DFT results

[r²SCAN] TiV3B4 (Pmm2): CIELAB lightness L* = 75, CIE a* = 3, b* value = 0.00, chroma C* = 3
[r²SCAN] Y2NiGa2 (C2/m): CIELAB lightness L* = 76, CIE a* = 0.00, b* value = 6, chroma C* = 6
[r²SCAN] Y2MgAg5 (I4/mmm, no. 139): CIELAB lightness L* = 79, CIE a* = 3, b* value = 1, chroma C* = 3
[r²SCAN] Nb8C2N (C2/m): CIELAB lightness L* = 79, CIE a* = 0.00, b* value = 1, chroma C* = 1
[r²SCAN] ScNi2Cu (P4/mmm, no. 123): CIELAB lightness L* = 84, CIE a* = -1, b* value = 5, chroma C* = 5
[r²SCAN] CrRh7 (Fm-3m, no. 225): CIELAB lightness L* = 91, CIE a* = 0.00, b* value = 4, chroma C* = 4
[r²SCAN] Ca2Pd4Al3 (Cmce, no. 64): CIELAB lightness L* = 81, CIE a* = 2, b* value = 7, chroma C* = 7
[r²SCAN+rVV10] Y4Bi3As (Cmmm, no. 65): CIELAB lightness L* = 68, CIE a* = 3, b* value = -1, chroma C* = 3
[r²SCAN] CaNiSn2 (Cmcm, no. 63): CIELAB lightness L* = 76, CIE a* = 3, b* value = -2, chroma C* = 3
[r²SCAN] Mg3Pd12Al (P4/mmm, no. 123): CIELAB lightness L* = 82, CIE a* = 1, b* value = -1, chroma C* = 1
[r²SCAN] Eu5V3O7S6 (Pmmn, no. 59): CIELAB lightness L* = 58, CIE a* = -1, b* value = -6, chroma C* = 6
[r²SCAN] La10Si8N3 (P-62m, no. 189): CIELAB lightness L* = 71, CIE a* = 5, b* value = 0.00, chroma C* = 5
[r²SCAN] Ir3PdGa4 (P4/mmm): CIELAB lightness L* = 74, CIE a* = 2, b* value = 3, chroma C* = 4
[r²SCAN] Y4As2PSe (P2/m, no. 10): CIELAB lightness L* = 61, CIE a* = -1, b* value = -5, chroma C* = 5
[r²SCAN] Sc6Si2Te3Se (C2/m, no. 12): CIELAB lightness L* = 67, CIE a* = 4, b* value = 2, chroma C* = 4
[r²SCAN] SmNiGa2 (Cmmm, no. 65): CIELAB lightness L* = 73, CIE a* = 1, b* value = 7, chroma C* = 7
[r²SCAN] CaGa3 (P63/mmc): CIELAB lightness L* = 87, CIE a* = 0.00, b* value = 3, chroma C* = 3
[r²SCAN] Hf4WIn3 (P4/mmm, no. 123): CIELAB lightness L* = 79, CIE a* = 2, b* value = 3, chroma C* = 4
[r²SCAN] Zr2CrNiIr2Al2 (P-4m2, no. 115): CIELAB lightness L* = 74, CIE a* = 2, b* value = 2, chroma C* = 3
[r²SCAN] Nb8In (I4/mmm, no. 139): CIELAB lightness L* = 82, CIE a* = 1, b* value = 7, chroma C* = 7
[r²SCAN] Sc2Pd3Zn2 (C2/m, no. 12): CIELAB lightness L* = 75, CIE a* = 5, b* value = 12, chroma C* = 13
[r²SCAN] La2AuAl (P4/mmm, no. 123): CIELAB lightness L* = 83, CIE a* = -1, b* value = 3, chroma C* = 3
[r²SCAN] MgGa (C2/m, no. 12): CIELAB lightness L* = 92, CIE a* = 1, b* value = 0.00, chroma C* = 1
[r²SCAN] TiCo4Ir (F-43m, no. 216): CIELAB lightness L* = 80, CIE a* = 4, b* value = 1, chroma C* = 4